{"formula": "VMg2BiO6", "sg": "Cmcm", "xc": "r2SCAN shifted to the HSE06 gap + SOC", "refractive index at 589 nm (along a)": 2.08, "refractive index at 589 nm (along b)": 2.02, "refractive index at 589 nm (along c)": 2.10}
{"formula": "FeMg2O3", "sg": "P-1", "xc": "r2SCAN+U", "net magnetic moment [μB per atom]": 0.00}